Simulation summary

| crystal | symmetry | functional | result |
|---|---|---|---|
| tetragonal La1 Mg2 Si2 | I4/mmm | r2SCAN meta-GGA | phonon-limited resistivity at 300 K 22.0 μΩ cm |
| triclinic F17 Mn12 O7 | P1 | HSE06 hybrid DFT | calculated least direct gap 1.68 eV |